Simulation summary

Q: What does r2SCAN give for FeNb [Pm-3m]?
A: The magnetic moment is 0.55 μB/atom.

Task: estimate the r2SCAN+rVV10 result for Al2HgSiAs4 [I2_12_12_1].
Answer: magnetic moment 0.00 μB/atom

Q: What does r2SCAN give for ZnIn2Ga2O7 [P63mc]?
A: The magnetic moment is 0.00 μB/atom.

Task: estimate the PBEsol result for Al4CoU [P-62m].
Answer: magnetic moment 0.27 μB/atom

Q: What does r2SCAN give for ZnSc4C2S [P-6m2]?
A: The magnetic moment is 0.00 μB/atom.

Q: What does r2SCAN+D3 give for nickel carbonate [R-3c] (remark: D3 may have made this false; in its own antiferromagnetic order)?
A: The magnetic moment is 0.00 μB/atom.

Task: estimate the r2SCAN result for Ni4La3 [Cmcm].
Answer: magnetic moment 0.00 μB/atom

Q: What does revPBE give for Sr2V3O18Se5 [Pnma] (remark: it relaxed far from the starting structure; in its own antiferromagnetic order)?
A: The magnetic moment is 0.00 μB/atom.

Task: estimate the r2SCAN result for L11 CuPt.
Answer: magnetic moment 0.00 μB/atom

Task: estimate the r2SCAN result for GaIrV [P-62m].
Answer: magnetic moment 0.00 μB/atom

Q: What does r2SCAN+rVV10 give for TcCsH2Br8 [P-1]?
A: The magnetic moment is 0.00 μB/atom.

Task: estimate the vdW-DF-cx result for CrLi2RbO4 [I-42m] (spins alternating (001) planes).
Answer: magnetic moment 0.00 μB/atom

Task: estimate the r2SCAN+rVV10 result for olivine-type SnCa2S4.
Answer: magnetic moment 0.00 μB/atom

Task: estimate the r2SCAN result for Al3Mg3B10O [R3m].
Answer: magnetic moment 0.00 μB/atom

Q: What does PBEsol+SOC give for Nd2CN2O2 [P-3m1]?
A: The magnetic moment is 0.84 μB/atom.

Task: estimate the r2SCAN+rVV10 result for YGdRb2S4 [P-3m1].
Answer: magnetic moment 0.00 μB/atom